Calculations on TiNiAgAl (F-43m) (at 8 GPa) with BEEF-vdW yield a density of states within about 0.2 eV of the Fermi level of 0.544 states/eV per atom and a mean Fermi velocity of 3.188 10⁵ m/s.
Calculations on LaOSe (Cmce, #64) with HSE06+D3 yield a calculated band gap of 1.40 eV.
Calculations on calcium titanate (001) deposited on strontium pyroborate (001), lattice match 2 with r²SCAN+rVV10 with HSE06 band edges yield a valence offset (film less substrate) of 0.816 eV and a conduction offset (film less substrate) of -1.42 eV.
With r2SCAN, we obtain for NaMg3AlMo5O20 (P-1, #2) a quadrupole coupling size (Al) of 4.50 MHz and a highest NQR line (Al) of 1.24 MHz.
With r²SCAN+rVV10, we obtain for a Ba3Nb2O8(01-12)/lanthanum rhodate (001) stack a work of separation of 1.64 J/m², a shortest distance across of 2.04 Å and an interface dipole of -0.88 eV.
Calculations on Al4ZrGeS10 (Amm2) (+0.5% biaxial strain in the (100) plane) with PBEsol yield a hole mass (harmonic mean over directions) of 0.512 m_e, an energy relative to the unstrained cell of 0.346 meV/atom and a mean in-plane stress, positive in tension of 0.636 GPa.
Calculations on Ba2SrMn2O8 (R-3m, #166) with PBEsol (remark: doubtful) yield a hole mass (harmonic mean over directions) of 5.002 m_e.
With r2SCAN, we obtain for CaMn3Ge2 (P63/mmc, #194) a mean Bader charge (Ca) of 1.41 e, a mean Bader charge (Mn) of 0.37 e and a mean Bader charge (Ge) of -1.27 e.
With r2SCAN, we obtain for PtSiS (Pca21, #29) a static permittivity of 17.8.
With SevenNet-0 (machine-learned potential), we obtain for ScInNb2O8 (P21, #4) (2 + 2 superlattice) a shear modulus (Hill average) of 52.97 GPa, a Young's modulus (Hill average) of 142.1 GPa, a Poisson's ratio (Hill average) of 0.341, a longitudinal speed of sound in a polycrystal of 6.437 km/s, a transverse speed of sound in a polycrystal of 3.161 km/s and an elastic Debye temperature of 457.1 K.
With r2SCAN, we obtain for iridium-193 Mössbauer spectra of HfTaIr6 (P4/mmm, #123) a mean isomer shift against Ir metal of 0.51 mm/s.
Calculations on AlGaGe2O7 (Cc, #9) with r2SCAN (remark: doubtful) yield a hole mass (harmonic mean over directions) of 4.575 m_e.
With r²SCAN with HSE06 band edges, we obtain for F on O's site in Ag2SeO3 (P21/c) (site 4e at 0.31 0.22 0.81, in equilibrium with the phases into which the crystal would decompose) a formation energy with Fermi level in mid gap of 0.78 eV.
Calculations on CaOCl (C2/m, #12) with PBEsol+D3 (remark: doubtful) yield a hole mass (harmonic mean over directions) of 2.295 m_e.
Calculations on C32H28Co3N6O10 (P-1, #2) with r²SCAN+rVV10 yield an electron mass within layers of 4.6 m_e, an electron density of states mass of 3.7 m_e, an effective density of conduction states at 300 K of 1.8e+20 per cm³, a distance to the next conduction band of its spin of 0.22 eV, a distance to the conduction bottom of the other spin of 0.10 eV and a hole density of states mass of 11 m_e.
With HSE06, we obtain for Ta on Zr's site in amorphous ZrO2 (mean over sites) (remark: this method failed its lab check; a learned potential made the glass) an effective correlation energy U (charge 0) of 0.28 eV.